We ran r2SCAN meta-GGA on LuTiSi [P4/nmm] and found that its energy above hull is 0.0 meV/atom, its cohesive energy is 5.29 eV/atom, its states at Fermi level is 0.44 per eV per atom, its unenhanced Sommerfeld coefficient is 3.15 mJ/(mol K²) and its density is 7.14 g/cm³. We ran r²SCAN+rVV10 on RhS2Br12 [R-3m] and found that its energy above hull is 67 meV/atom, its cohesive energy is 2.10 eV/atom, its states at Fermi level is 0.58 per eV per atom, its unenhanced Sommerfeld coefficient is 20.4 mJ/(mol K²) and its density is 3.62 g/cm³. When SrCaLa14 [P4/mmm] is calculated with r2SCAN meta-GGA, the energy above hull is 22 meV/atom, the cohesive energy is 3.66 eV/atom, the states at Fermi level is 0.88 per eV per atom, the unenhanced Sommerfeld coefficient is 33.1 mJ/(mol K²) and the density is 5.38 g/cm³. We ran r2SCAN meta-GGA on BaZn2GaP [I4mm] and found that its energy above hull is 109 meV/atom, its cohesive energy is 2.78 eV/atom, its states at Fermi level is 0.16 per eV per atom, its unenhanced Sommerfeld coefficient is 1.90 mJ/(mol K²) and its density is 5.86 g/cm³. We ran r2SCAN meta-GGA on Sc2BiSe [R-3m] and found that its energy above hull is 53 meV/atom, its cohesive energy is 4.51 eV/atom, its states at Fermi level is 0.52 per eV per atom, its unenhanced Sommerfeld coefficient is 4.92 mJ/(mol K²), its density is 6.66 g/cm³ and its formation energy with spin-orbit coupling is -1.277 eV/atom. When Fe2Ni8Si [C2/m] is calculated with r2SCAN meta-GGA, the energy above hull is 66 meV/atom, the cohesive energy is 4.83 eV/atom, the states at Fermi level is 0.69 per eV per atom, the unenhanced Sommerfeld coefficient is 17.8 mJ/(mol K²) and the density is 8.56 g/cm³. When MnRhTiSe4 [Cm] is calculated with r2SCAN meta-GGA, the energy above hull is 39 meV/atom, the cohesive energy is 4.27 eV/atom, the states at Fermi level is 0.30 per eV per atom, the unenhanced Sommerfeld coefficient is 4.97 mJ/(mol K²) and the density is 6.25 g/cm³. We ran r2SCAN meta-GGA on MoPt6Zn [P4/mmm] and found that its energy above hull is 0.0 meV/atom, its cohesive energy is 5.51 eV/atom, its states at Fermi level is 0.52 per eV per atom, its unenhanced Sommerfeld coefficient is 9.84 mJ/(mol K²), its density is 18.42 g/cm³ and its formation energy with spin-orbit coupling is -0.343 eV/atom. When TaNb3Zn8 [P3m1] is calculated with r2SCAN meta-GGA, the energy above hull is 3 meV/atom, the cohesive energy is 3.46 eV/atom, the states at Fermi level is 0.37 per eV per atom, the unenhanced Sommerfeld coefficient is 10.3 mJ/(mol K²), the density is 9.26 g/cm³ and the formation energy with spin-orbit coupling is -0.211 eV/atom. When Sr2CuPtO6 [I4/m] is calculated with r2SCAN meta-GGA, the energy above hull is 60 meV/atom, the cohesive energy is 4.65 eV/atom, the states at Fermi level is 0.38 per eV per atom, the unenhanced Sommerfeld coefficient is 8.9 mJ/(mol K²), the density is 7.25 g/cm³ and the formation energy with spin-orbit coupling is -1.650 eV/atom. When SrPd6Ga4 [P-6m2] is calculated with r2SCAN meta-GGA, the energy above hull is 0.0 meV/atom, the cohesive energy is 4.18 eV/atom, the states at Fermi level is 0.38 per eV per atom, the unenhanced Sommerfeld coefficient is 9.8 mJ/(mol K²) and the density is 9.09 g/cm³. When Ti6VIn [R-3m] is calculated with r2SCAN meta-GGA, the energy above hull is 0.0 meV/atom, the cohesive energy is 4.50 eV/atom, the states at Fermi level is 0.71 per eV per atom, the unenhanced Sommerfeld coefficient is 13.36 mJ/(mol K²) and the density is 5.29 g/cm³. When La3Pd7As4 [C2/m] is calculated with r2SCAN meta-GGA, the energy above hull is 18 meV/atom, the cohesive energy is 4.72 eV/atom, the states at Fermi level is 0.30 per eV per atom, the unenhanced Sommerfeld coefficient is 9.8 mJ/(mol K²) and the density is 8.85 g/cm³. When Rb3Cu2PdCl9 [P-3m1] is calculated with r²SCAN+U, the energy above hull is 16 meV/atom, the states at Fermi level is 0.16 per eV per atom, the unenhanced Sommerfeld coefficient is 5.7 mJ/(mol K²) and the density is 3.82 g/cm³. When Ni2AuZn3 [P4/mmm] is calculated with r2SCAN meta-GGA, the energy above hull is 21 meV/atom, the cohesive energy is 3.08 eV/atom, the states at Fermi level is 0.36 per eV per atom, the unenhanced Sommerfeld coefficient is 5.04 mJ/(mol K²), the density is 10.89 g/cm³ and the formation energy with spin-orbit coupling is -0.230 eV/atom. When Ti2PtAl [F-43m] is calculated with r2SCAN meta-GGA, the energy above hull is 2 meV/atom, the cohesive energy is 5.46 eV/atom, the states at Fermi level is 0.13 per eV per atom, the unenhanced Sommerfeld coefficient is 1.28 mJ/(mol K²), the density is 8.48 g/cm³ and the formation energy with spin-orbit coupling is -0.801 eV/atom.